Computed values

monoclinic CuAl (10-1)/monoclinic TaAs2 (100) interface / r²SCAN+rVV10 / work of separation per unit area 2.30 J/m^2 / minimum interfacial distance 2.32 Å / work function of the film minus that of the substrate -0.64 eV
tetragonal Cu2 Te4 W1 (I-42m) / r²SCAN+rVV10 and r²SCAN (remark: signs depend on the cell's orientation) / piezoelectric matrix element d14 (strain-charge form) -6.0 pC/N / piezoelectric matrix element d36 (strain-charge form) 1.4 pC/N
Ga4SbAs3 (P-43m) / r²SCAN / Ga rms vibrational amplitude per axis at 0 K 4.3 pm / Ga rms vibrational amplitude per axis at 300 K 9.5 pm / As rms vibrational amplitude per axis at 0 K 4.1 pm / As rms vibrational amplitude per axis at 300 K 8.7 pm / Sb rms vibrational amplitude per axis at 0 K 3.7 pm / Sb rms vibrational amplitude per axis at 300 K 8.8 pm
orthorhombic Ag1 N1 Sc3 (Imma) / r²SCAN / real part of the dielectric constant at a wavelength of 633 nm 6.3 / imaginary part of the dielectric constant at a wavelength of 633 nm 12